Compound  Space group  Case  Functional  Remark  Result
Rb2Ga2Br5Cl  P1  -  DFT (PBEsol)  -  one-third of the trace of the high-frequency dielectric tensor 3.045; zero-frequency electronic refractive index (directional average) 1.745
BiCu$_2$F$_6$  #2  -  r2SCAN+U  -  formation energy from the elements -2.03 eV atom⁻¹
Cd$_2$SiO$_4$  #70  at a temperature of 300 K  r2SCAN meta-GGA  -  lattice thermal conductivity 3.8 W/m·K; κ$_{lat}$ without phonon-isotope scattering 3.8 W/m·K; lattice thermal conductivity of a polycrystal with 100 nm grains 2.6 W/m·K; lattice thermal diffusivity (D$_{lat}$) 1.5 mm²/s; heat capacity at constant volume (C$_v$) 2.46 MJ/(m³ K); anharmonic phonon linewidth as a percentage of phonon frequency (weighted by heat capacity) 3.5
K3ScSb2O6  P-3m1  -  r2SCAN meta-GGA  -  valence-band separation E$_{v1}$ − E$_{v2}$ 0.52 eV
C$_{14}$H$_{17}$N$_3$O$_2$  #2  -  r2SCAN+rVV10  -  volume per atom 9.4 Å³ per atom
CrCo$_2$Zn$_2$  #139  -  r2SCAN meta-GGA  -  Drude plasma frequency 3.67 eV; root-mean-square Fermi velocity 3.96 ×10⁵ m/s; product of resistivity and mean free path 15.7 ×10⁻¹⁶ Ω m²; smallest principal plasma frequency 1.55 eV; maximum plasma frequency 4.36 eV; resistivity scaling figure of merit ρλ for the best axis 11.0 ×10⁻¹⁶ Ω m²
CaSi2  I41/amd  -  PET-OMat-S (machine-learned potential)  -  second-order elastic constant C$_{44}$ 31.74 GPa; Poisson's ratio (Voigt–Reuss–Hill average) 0.304; longitudinal wave velocity of the polycrystalline aggregate 6.299 km s⁻¹; shear sound speed (polycrystalline) 3.341 km s⁻¹; θ$_D$ from elastic constants 403.1 K
AgCdAlTe$_3$  #20  -  HSE06 hybrid DFT  -  magnetic moment per atom 0.00 Bohr magnetons per atom
Mo$_3$IrCuAl$_3$  #156  -  BLYP  doubtful: the average over energy may be far from the value at the Fermi level itself, and can even change the other way  D(E) averaged from about 0.2 eV below to about 0.2 eV above E$_F$ 0.594 states/eV per atom
ZrSiSe(001) on a rhombohedral Ga$_2$O$_3$(01$\bar{1}$2) substrate  -  -  r2SCAN+rVV10  this method failed a lab check: work of separation  work of separation per unit area 0.81 J/m^2
Cu$_2$InSe$_2$S  #9  -  r2SCAN meta-GGA  -  C$_{44}$ 18.4 GPa; C$_{55}$ 19.3 GPa; C$_{66}$ 26.7 GPa; C$_{15}$ 9.1 GPa; C$_{25}$ -9.7 GPa; C$_{35}$ -1.0 GPa
ZrMo$_2$VS$_8$  #44  tungsten substituting for molybdenum (W$_{\mathrm{Mo}}$), 1 out of 4  rVV10  -  D(E) averaged from about 0.4 eV below to about 0.4 eV above E$_F$ 0.255 states/eV per atom; near-E$_F$ spin polarization 44.90 %; total spin magnetic moment of the cell 2.285 μ_B; maximum site-projected spin moment 0.880 μ_B
CaTbCuSe$_2$S  #63  -  r2SCAN meta-GGA  -  volume per atom 22.2 Å³ per atom
In$_{10}$Ge$_{28}$Te$_{34}$S$_{28}$ glass  -  -  r2SCAN with HSE06's shift  a learned potential made the glass  index of refraction (n) for 1550 nm light 3.493
Mg5Au4Zn  P4/mmm  -  r2SCAN meta-GGA  -  maximum ρλ over the transport axes 11.1 ×10⁻¹⁶ Ω m²
Ni$_5$InSe  #123  -  r2SCAN meta-GGA  -  In-site V$_{zz}$ -2.48 ×10²¹ V/m²; In-site field-gradient asymmetry parameter 0.00; size of the In NMR quadrupolar coupling C$_Q$ 46.2 MHz; highest ν$_{NQR}$(In) 7.70 MHz; Se-site V$_{zz}$ 5.04 ×10²¹ V/m²; Se-site field-gradient asymmetry parameter 0.00
CsAs2Te4  P1  -  r2SCAN+rVV10  -  volume per atom 37.5 Å³ per atom
Rb$_3$TlRu$_2$O$_8$  #164  -  r2SCAN meta-GGA  -  Ru–O nearest-neighbor distance 1.74 Å; Tl–O nearest-neighbor distance 2.65 Å; Rb–O nearest-neighbor distance 2.70 Å
CaZnSi  #194  electrons  HSE06+SOC  -  thermopower at 900 K for a doping level of 1e+18 cm⁻³ -19 uV/K; thermopower at 900 K for a doping level of 1e+19 cm⁻³ -21 uV/K; thermopower at 900 K for a doping level of 1e+20 cm⁻³ -42 uV/K; thermopower at 900 K for a doping level of 1e+21 cm⁻³ -118 uV/K
P-3m1 ZrTe2(0001) on Fm-3m Cs2TeCl6(110)  -  -  r2SCAN+rVV10  -  shortest nearest-neighbor distance across the interface 3.45 Å; interfacial dipole energy 0.00951 eV
HfCo$_6$Si$_4$  #187  -  r2SCAN meta-GGA  -  largest sphere-integrated spin magnetic moment 0.69 μ_B
GdMnRuSi$_2$  #119  -  PBEsol+DMFT  -  largest long-lived d-shell local moment in the paramagnetic state 2.488 μ_B; maximum instantaneous local moment of a d shell 2.904 μ_B
Ga2Nb3S6  R32  -  r2SCAN+rVV10  -  average atomic basin volume of gallium from Bader analysis 23.4 Å3; average atomic basin volume of niobium from Bader analysis 13.0 Å3; average atomic basin volume of sulfur from Bader analysis 22.9 Å3
La$_2$Ag$_4$ZnGa$_3$  #115  -  r2SCAN meta-GGA  -  spectral width of the indefinite-permittivity range 0.00 eV; absorptive part ε$_2$ of the interband dielectric function averaged from 800 to 2500 nm 34